| Formula | Symmetry | System | Functional | Remark | Result |
|---|---|---|---|---|---|
| cubic ZnY2Se4 | Fd-3m, no. 227 | holes in the valence band | HSE06 + spin-orbit coupling | - | thermopower S with 1e+18 carriers/cm³ at 600 K 586 μV/K; thermopower S with 1e+19 carriers/cm³ at 600 K 389 μV/K; thermopower S with 1e+20 carriers/cm³ at 600 K 201 μV/K; thermopower S with 1e+21 carriers/cm³ at 600 K 68 μV/K |
| monoclinic TaAlBaO5 | C2/c, no. 15 | electron transport | HSE06 + spin-orbit coupling | - | thermopower S with 1e+18 carriers/cm³ at 600 K -760 μV/K; thermopower S with 1e+19 carriers/cm³ at 600 K -562 μV/K; thermopower S with 1e+20 carriers/cm³ at 600 K -363 μV/K; thermopower S with 1e+21 carriers/cm³ at 600 K -161 μV/K |
| cubic dipotassium sodium aluminum hexafluoride | Fm-3m, no. 225 | holes in the valence band | r²SCAN + spin-orbit coupling | The holes are so heavy that they may hop rather than move in bands, which the calculation assumes | thermopower S with 1e+18 carriers/cm³ at 600 K 876 μV/K; thermopower S with 1e+19 carriers/cm³ at 600 K 678 μV/K; thermopower S with 1e+20 carriers/cm³ at 600 K 480 μV/K; thermopower S with 1e+21 carriers/cm³ at 600 K 281 μV/K |
| pyrochlore In2Pt2O7 | - | holes in the valence band | HSE06 + spin-orbit coupling | - | thermopower S with 1e+18 carriers/cm³ at 600 K 693 μV/K; thermopower S with 1e+19 carriers/cm³ at 600 K 495 μV/K; thermopower S with 1e+20 carriers/cm³ at 600 K 301 μV/K; thermopower S with 1e+21 carriers/cm³ at 600 K 137 μV/K |
| orthorhombic Mg2BO3F | Pnma, no. 62 | holes in the valence band | r²SCAN + spin-orbit coupling | The holes are so heavy that they may hop rather than move in bands, which the calculation assumes | thermopower S with 1e+18 carriers/cm³ at 600 K 848 μV/K; thermopower S with 1e+19 carriers/cm³ at 600 K 650 μV/K; thermopower S with 1e+20 carriers/cm³ at 600 K 451 μV/K; thermopower S with 1e+21 carriers/cm³ at 600 K 250 μV/K |
| rhombohedral Bi2CaSe4 | R-3m, no. 166 | electron transport | HSE06 + spin-orbit coupling | - | thermopower S with 1e+18 carriers/cm³ at 600 K -400 μV/K; thermopower S with 1e+19 carriers/cm³ at 600 K -215 μV/K; thermopower S with 1e+20 carriers/cm³ at 600 K -81 μV/K |
| orthorhombic PtCa2O4 | Pbam, no. 55 | holes in the valence band | r²SCAN + spin-orbit coupling | The undoped crystal's own electrons and holes change the coefficient by 10 μV/K or more up to 10¹⁸ per cm³ at 900 K, and the second set's often at heavier doping and lower temperature too. Those values hang on the gap, and on giving electrons and holes the same relaxation time. r2SCAN usually makes a gap too narrow. HSE06 gives these bands a gap of 2.85 eV | thermopower S with 1e+18 carriers/cm³ at 600 K 743 μV/K; thermopower S with 1e+19 carriers/cm³ at 600 K 545 μV/K; thermopower S with 1e+20 carriers/cm³ at 600 K 348 μV/K; thermopower S with 1e+21 carriers/cm³ at 600 K 160 μV/K |
| Hf3SnO8 | P2 | holes | r²SCAN + spin-orbit coupling | - | thermopower S with 1e+18 carriers/cm³ at 600 K 836 μV/K; thermopower S with 1e+19 carriers/cm³ at 600 K 637 μV/K; thermopower S with 1e+20 carriers/cm³ at 600 K 440 μV/K; thermopower S with 1e+21 carriers/cm³ at 600 K 248 μV/K |
| orthorhombic Ag2GeSeS2 | Cmc21, no. 36 | holes in the valence band | r²SCAN + spin-orbit coupling | The undoped crystal's own electrons and holes change the coefficient by 10 μV/K or more up to 10¹⁹ per cm³ at 900 K, and the second set's often at heavier doping and lower temperature too. Those values hang on the gap, and on giving electrons and holes the same relaxation time. r2SCAN usually makes a gap too narrow. HSE06 gives these bands a gap of 1.45 eV | thermopower S with 1e+18 carriers/cm³ at 600 K 674 μV/K; thermopower S with 1e+19 carriers/cm³ at 600 K 479 μV/K; thermopower S with 1e+20 carriers/cm³ at 600 K 286 μV/K; thermopower S with 1e+21 carriers/cm³ at 600 K 122 μV/K |
| CrB-type vanadium monoboride | - | electron transport | r²SCAN + spin-orbit coupling | The undoped crystal's own electrons and holes change the coefficient by 10 μV/K or more up to 10²¹ per cm³ at 300 K, up to 10²¹ at 600 K and up to 10²¹ at 900 K, and the second set's often at heavier doping and lower temperature too. Those values hang on the overlap, and on giving electrons and holes the same relaxation time. r2SCAN can close a real gap. HSE06 gives these bands no gap | thermopower S with 1e+18 carriers/cm³ at 600 K -31 μV/K; thermopower S with 1e+19 carriers/cm³ at 600 K -31 μV/K; thermopower S with 1e+20 carriers/cm³ at 600 K -31 μV/K; thermopower S with 1e+21 carriers/cm³ at 600 K -29 μV/K |
| monoclinic KBPO4F | Cc, no. 9 | electron transport | HSE06 + spin-orbit coupling | - | thermopower S with 1e+18 carriers/cm³ at 600 K -507 μV/K; thermopower S with 1e+19 carriers/cm³ at 600 K -311 μV/K; thermopower S with 1e+20 carriers/cm³ at 600 K -134 μV/K |
| CaSn2S3 | I4/mmm | electrons | HSE06 + spin-orbit coupling | - | thermopower S with 1e+18 carriers/cm³ at 600 K -329 μV/K; thermopower S with 1e+19 carriers/cm³ at 600 K -334 μV/K; thermopower S with 1e+20 carriers/cm³ at 600 K -145 μV/K; thermopower S with 1e+21 carriers/cm³ at 600 K -50 μV/K |
| rhombohedral tricalcium divanadate | R-3m, no. 166 | holes in the valence band | r²SCAN + spin-orbit coupling | - | thermopower S with 1e+18 carriers/cm³ at 600 K 789 μV/K; thermopower S with 1e+19 carriers/cm³ at 600 K 590 μV/K; thermopower S with 1e+20 carriers/cm³ at 600 K 394 μV/K; thermopower S with 1e+21 carriers/cm³ at 600 K 209 μV/K |
| La3SbS6 | Cmc21 | electrons | HSE06 + spin-orbit coupling | - | thermopower S with 1e+18 carriers/cm³ at 600 K -662 μV/K; thermopower S with 1e+19 carriers/cm³ at 600 K -464 μV/K; thermopower S with 1e+20 carriers/cm³ at 600 K -268 μV/K; thermopower S with 1e+21 carriers/cm³ at 600 K -86 μV/K |
| orthorhombic lead tetraborate | Pmn21, no. 31 | electron transport | HSE06 + spin-orbit coupling | - | thermopower S with 1e+18 carriers/cm³ at 600 K -565 μV/K; thermopower S with 1e+19 carriers/cm³ at 600 K -368 μV/K; thermopower S with 1e+20 carriers/cm³ at 600 K -182 μV/K; thermopower S with 1e+21 carriers/cm³ at 600 K -41 μV/K |
| CsCl-type caesium auride | Pm-3m, no. 221 | holes in the valence band | r²SCAN + spin-orbit coupling | - | thermopower S with 1e+18 carriers/cm³ at 600 K 392 μV/K; thermopower S with 1e+19 carriers/cm³ at 600 K 205 μV/K; thermopower S with 1e+20 carriers/cm³ at 600 K 72 μV/K |
| rhombohedral NdRbTe2 | R-3m, no. 166 | holes in the valence band | HSE | - | thermopower S with 1e+18 carriers/cm³ at 600 K 596 μV/K; thermopower S with 1e+19 carriers/cm³ at 600 K 399 μV/K; thermopower S with 1e+20 carriers/cm³ at 600 K 209 μV/K; thermopower S with 1e+21 carriers/cm³ at 600 K 61 μV/K |
| monoclinic ErO2H2Cl | P21/m, no. 11 | electron transport | r²SCAN + spin-orbit coupling | - | thermopower S with 1e+18 carriers/cm³ at 600 K -595 μV/K; thermopower S with 1e+19 carriers/cm³ at 600 K -397 μV/K; thermopower S with 1e+20 carriers/cm³ at 600 K -209 μV/K; thermopower S with 1e+21 carriers/cm³ at 600 K -75 μV/K |
| cubic magnesium difluoride | Pa-3, no. 205 | electron transport | r²SCAN + spin-orbit coupling | - | thermopower S with 1e+18 carriers/cm³ at 600 K -497 μV/K; thermopower S with 1e+19 carriers/cm³ at 600 K -302 μV/K; thermopower S with 1e+20 carriers/cm³ at 600 K -126 μV/K |
| orthorhombic LiNaSe | Pnma, no. 62 | holes in the valence band | r²SCAN + spin-orbit coupling | - | thermopower S with 1e+18 carriers/cm³ at 600 K 670 μV/K; thermopower S with 1e+19 carriers/cm³ at 600 K 472 μV/K; thermopower S with 1e+20 carriers/cm³ at 600 K 281 μV/K; thermopower S with 1e+21 carriers/cm³ at 600 K 118 μV/K |
| monoclinic RbC4N5 | P21/c, no. 14 | electron transport | r²SCAN + spin-orbit coupling | The electrons are so heavy that they may hop rather than move in bands, which the calculation assumes | thermopower S with 1e+18 carriers/cm³ at 600 K -739 μV/K; thermopower S with 1e+19 carriers/cm³ at 600 K -540 μV/K; thermopower S with 1e+20 carriers/cm³ at 600 K -341 μV/K; thermopower S with 1e+21 carriers/cm³ at 600 K -136 μV/K |
| Ba2PrSbO6 | Fm-3m | holes | HSE | - | thermopower S with 1e+18 carriers/cm³ at 600 K 828 μV/K; thermopower S with 1e+19 carriers/cm³ at 600 K 630 μV/K; thermopower S with 1e+20 carriers/cm³ at 600 K 432 μV/K; thermopower S with 1e+21 carriers/cm³ at 600 K 235 μV/K |
| Sr2RhTaO6 | I4/m | electrons | r²SCAN + spin-orbit coupling | - | thermopower S with 1e+18 carriers/cm³ at 600 K -636 μV/K; thermopower S with 1e+19 carriers/cm³ at 600 K -438 μV/K; thermopower S with 1e+20 carriers/cm³ at 600 K -245 μV/K; thermopower S with 1e+21 carriers/cm³ at 600 K -100 μV/K |
| tetragonal Rh2CaGe2 | I4/mmm, no. 139 | electron transport | HSE06 + spin-orbit coupling | - | thermopower S with 1e+18 carriers/cm³ at 600 K 1 μV/K; thermopower S with 1e+19 carriers/cm³ at 600 K 1 μV/K; thermopower S with 1e+20 carriers/cm³ at 600 K 1 μV/K; thermopower S with 1e+21 carriers/cm³ at 600 K 1 μV/K |
| orthorhombic ScMgYS4 | Imma, no. 74 | holes in the valence band | HSE06 + spin-orbit coupling | - | thermopower S with 1e+18 carriers/cm³ at 600 K 682 μV/K; thermopower S with 1e+19 carriers/cm³ at 600 K 484 μV/K; thermopower S with 1e+20 carriers/cm³ at 600 K 293 μV/K; thermopower S with 1e+21 carriers/cm³ at 600 K 133 μV/K |
| monoclinic AlAuAg2F6 | C2/m, no. 12 | holes in the valence band | r²SCAN + spin-orbit coupling | - | thermopower S with 1e+18 carriers/cm³ at 600 K 832 μV/K; thermopower S with 1e+19 carriers/cm³ at 600 K 634 μV/K; thermopower S with 1e+20 carriers/cm³ at 600 K 436 μV/K; thermopower S with 1e+21 carriers/cm³ at 600 K 239 μV/K |
| rhombohedral RhBO3 | R-3c, no. 167 | electron transport | r²SCAN + spin-orbit coupling | The undoped crystal's own electrons and holes change the coefficient by 10 μV/K or more up to 10¹⁸ per cm³ at 900 K, and the second set's often at heavier doping and lower temperature too. Those values hang on the gap, and on giving electrons and holes the same relaxation time. r2SCAN usually makes a gap too narrow. HSE06 gives these bands a gap of 3.13 eV | thermopower S with 1e+18 carriers/cm³ at 600 K -807 μV/K; thermopower S with 1e+19 carriers/cm³ at 600 K -609 μV/K; thermopower S with 1e+20 carriers/cm³ at 600 K -412 μV/K; thermopower S with 1e+21 carriers/cm³ at 600 K -223 μV/K |
| orthorhombic AuLaBaO3 | Cmcm, no. 63 | electron transport | r²SCAN + spin-orbit coupling | - | thermopower S with 1e+18 carriers/cm³ at 600 K -651 μV/K; thermopower S with 1e+19 carriers/cm³ at 600 K -453 μV/K; thermopower S with 1e+20 carriers/cm³ at 600 K -255 μV/K; thermopower S with 1e+21 carriers/cm³ at 600 K -68 μV/K |
| monoclinic CdMg5O6 | C2/m, no. 12 | holes in the valence band | HSE06 + spin-orbit coupling | - | thermopower S with 1e+18 carriers/cm³ at 600 K 657 μV/K; thermopower S with 1e+19 carriers/cm³ at 600 K 459 μV/K; thermopower S with 1e+20 carriers/cm³ at 600 K 267 μV/K; thermopower S with 1e+21 carriers/cm³ at 600 K 117 μV/K |
| monoclinic diarsenic pentasulfide | C2/c, no. 15 | electron transport | HSE06 + spin-orbit coupling | - | thermopower S with 1e+18 carriers/cm³ at 600 K -683 μV/K; thermopower S with 1e+19 carriers/cm³ at 600 K -486 μV/K; thermopower S with 1e+20 carriers/cm³ at 600 K -294 μV/K; thermopower S with 1e+21 carriers/cm³ at 600 K -118 μV/K |
| PbFCl-type neodymium oxide chloride | - | holes in the valence band | HSE | - | thermopower S with 1e+18 carriers/cm³ at 600 K 829 μV/K; thermopower S with 1e+19 carriers/cm³ at 600 K 631 μV/K; thermopower S with 1e+20 carriers/cm³ at 600 K 433 μV/K; thermopower S with 1e+21 carriers/cm³ at 600 K 238 μV/K |
| monoclinic In2BaO4 | P21/c, no. 14 | electron transport | r²SCAN + spin-orbit coupling | - | thermopower S with 1e+18 carriers/cm³ at 600 K -424 μV/K; thermopower S with 1e+19 carriers/cm³ at 600 K -232 μV/K; thermopower S with 1e+20 carriers/cm³ at 600 K -82 μV/K |